Simulation summary

crystal & space group & theory & remark & result \\
\hline
PaLiO$_{3}$ & Pmmn, orthorhombic & r2SCAN & - & unit cell volume 237.6 Å³; number of atoms in the cell 20 \\
SnCo$_{2}$Th & Fm$\bar{3}$m, cubic & r2SCAN & - & unit cell volume 296.2 Å³; number of formula units Z 4; volume per atom 18.51 Å³ \\
rhombohedral Bi & R-3m & PBE & - & unit cell volume (hexagonal axes) 221.0 Å³; number of atoms in the cell 6; volume per atom 36.84 Å³ \\
Sn$_{4}$AuRu & P4/mmm, tetragonal & r2SCAN & - & unit cell volume (6 atoms) 136.8 Å³ \\
In$_{2}$MgN$_{2}$ & P6$_{3}$/mmc, hexagonal & r2SCAN+rVV10 & - & unit cell volume (10 atoms) 144.0 Å³ \\
potassium hexachlorotantalate(V) & C2/c, monoclinic & r2SCAN+rVV10 & - & unit cell volume 830.1 Å³; number of formula units Z 4; volume per atom 25.94 Å³ \\
CaSrBaTeO$_{6}$ & Cm, monoclinic & HSE06 & - & unit cell volume 288.4 Å³; number of formula units Z 2 \\
tripotassium orthovanadate & Imm2, orthorhombic & LDA & - & unit cell volume 283.0 Å³; number of formula units Z 2; volume per atom 17.69 Å³ \\
Cs2ReF2I4 & I4/mmm & PET-OMat-S (machine-learned potential) & - & unit cell volume (Z = 2) 755.5 Å³ \\
AlTa & P4/mmm, tetragonal & MACE-MPA-0 (machine-learned potential) & - & unit cell volume 33.33 Å³; number of atoms in the cell 2 \\
TaIrRhCo & P-1 & BEEF-vdW & - & unit cell volume (4 atoms) 56.69 Å³ \\
PdFeBaAs$_{2}$ & I4/mmm, tetragonal & r2SCAN & - & unit cell volume 441.4 Å³; number of atoms in the cell 20 \\
ReTaO$_{6}$ & R3, rhombohedral & r2SCAN & - & unit cell volume (hexagonal axes) 324.2 Å³; number of atoms in the cell 24; volume per atom 13.51 Å³ \\
Nb & Im-3m & revPBE & - & unit cell volume 36.68 Å³; number of atoms in the cell 2 \\
Hf$_{3}$Sc & P6$_{3}$/mmc, hexagonal & r2SCAN & - & unit cell volume (Z = 2) 181.0 Å³ \\
CuPtF6 & P-1 & HSE06 & - & unit cell volume (8 atoms) 102.3 Å³ \\
Zn$_{2}$Cr$_{4}$CO & P$\bar{3}$m1, trigonal & HSE06 & not the ground state; doubtful & unit cell volume (8 atoms) 84.92 Å³ \\
EuB2O4 & Pbcn & r2SCAN & - & unit cell volume (28 atoms) 341.6 Å³ \\
FeCaSi$_{2}$O$_{6}$ & C2/c, monoclinic & PBE+U & - & unit cell volume (40 atoms) 468.8 Å³; volume per atom 11.72 Å³ \\
Zr$_{2}$ScMgO$_{5}$N & P1, triclinic & r2SCAN & - & unit cell volume (10 atoms) 120.4 Å³; volume per atom 12.04 Å³ \\
Ga$_{2}$Li$_{2}$Se$_{3}$Te & C2, monoclinic & PET-MAD-S 1.6+D3(BJ) (machine-learned potential) & - & unit cell volume 389.3 Å³; number of formula units Z 2; volume per atom 24.33 Å³ \\
D022 Pd$_{3}$Ta & I4/mmm, tetragonal & PET-OMat-S (machine-learned potential) & - & unit cell volume (8 atoms) 124.6 Å³; volume per atom 15.58 Å³ \\
Sn$_{3}$Pt$_{2}$ & P6$_{3}$/mmc, hexagonal & r2SCAN & - & unit cell volume (Z = 2) 216.0 Å³ \\
1T-NiLi$_{2}$O$_{2}$ & - & r2SCAN & - & unit cell volume 41.30 Å³; number of formula units Z 1 \\